Computed values

| Crystal | Symmetry | Functional | Result |
|---|---|---|---|
| hexagonal CaAgAs | P$\bar{6}$2m | r2SCAN | V$_{zz}$(Ca) 0.98 ×10²¹ V/m²; Ca-site field-gradient asymmetry parameter 0.16; Ca NQCC (absolute value) 0.969 MHz; highest zero-field quadrupole resonance frequency of the Ca nuclei 0.207 MHz; V$_{zz}$(Ag) 2.75 ×10²¹ V/m²; Ag-site field-gradient asymmetry parameter 0.19 |
| monoclinic Y$_{4}$GaAl | C2/c | r2SCAN | V$_{zz}$(Ga) 8.81 ×10²¹ V/m²; Ga NQCC (absolute value) 36.4 MHz; highest zero-field quadrupole resonance frequency of the Ga nuclei 18.2 MHz |
| orthorhombic Ti$_{2}$RhPd$_{2}$ | Cmcm | r2SCAN | V$_{zz}$(Ti) 0.72 ×10²¹ V/m²; Ti-site field-gradient asymmetry parameter 0.00; Ti NQCC (absolute value) 4.31 MHz; highest zero-field quadrupole resonance frequency of the Ti nuclei 0.923 MHz; V$_{zz}$(Rh) -6.06 ×10²¹ V/m²; Rh-site field-gradient asymmetry parameter 0.00 |
| triclinic AgPH$_{2}$Se$_{4}$ | P1 | r2SCAN | V$_{zz}$(Ag) 2.93 ×10²¹ V/m²; Ag-site field-gradient asymmetry parameter 0.54; V$_{zz}$(P) -4.03 ×10²¹ V/m²; P-site field-gradient asymmetry parameter 0.74 |
| monoclinic Tl$_{3}$I$_{2}$Cl | C2/c | r2SCAN+rVV10 | V$_{zz}$(I) 2.09 ×10²¹ V/m²; I-site field-gradient asymmetry parameter 0.68; I NQCC (absolute value) 34.8 MHz; highest zero-field quadrupole resonance frequency of the I nuclei 9.70 MHz; V$_{zz}$(Cl) -1.50 ×10²¹ V/m²; Cl-site field-gradient asymmetry parameter 0.38 |
| tetragonal Ni$_{2}$AuIn | P4/mmm | r2SCAN | V$_{zz}$(Ni) -2.59 ×10²¹ V/m²; Ni-site field-gradient asymmetry parameter 0.63; Ni NQCC (absolute value) 10.1 MHz; highest zero-field quadrupole resonance frequency of the Ni nuclei 5.39 MHz; V$_{zz}$(In) -1.17 ×10²¹ V/m²; In-site field-gradient asymmetry parameter 0.00 |
| Hf4NiPt | I422 | r2SCAN | V$_{zz}$(Ni) 0.69 ×10²¹ V/m²; Ni-site field-gradient asymmetry parameter 0.00 |
| hexagonal Mg$_{4}$Pt$_{2}$GaSi | P$\bar{6}$m2 | r2SCAN | V$_{zz}$(Ga) 16.8 ×10²¹ V/m²; Ga-site field-gradient asymmetry parameter 0.00; Ga NQCC (absolute value) 69.4 MHz; highest zero-field quadrupole resonance frequency of the Ga nuclei 34.7 MHz; V$_{zz}$(Si) 5.31 ×10²¹ V/m²; Si-site field-gradient asymmetry parameter 0.00 |